Calculated properties

When TiSc2Si2 [P4/mbm] is calculated with r²SCAN, the Si–Si nearest-neighbor distance is 2.38 Å, the nearest-neighbour bond length d(Ti–Si) is 2.70 Å and the nearest-neighbour bond length d(Sc–Si) is 2.74 Å.
We ran r2SCAN+rVV10 on Ba3Si2As4 [C2/c] and found that its nearest-neighbour bond length d(Si–As) is 2.29 Å and its nearest-neighbour bond length d(Ba–As) is 3.22 Å.
When SnCa2GeSe4 [P2/m] is calculated with r2SCAN+rVV10, the nearest-neighbour bond length d(Ca–Se) is 2.91 Å, the nearest-neighbour bond length d(Ge–Se) is 2.91 Å and the nearest-neighbour bond length d(Sn–Se) is 2.97 Å.
We ran r²SCAN on Sc3Ni2Zn4 [C2/m] and found that its nearest-neighbour bond length d(Ni–Zn) is 2.46 Å and its nearest-neighbour bond length d(Sc–Ni) is 2.67 Å.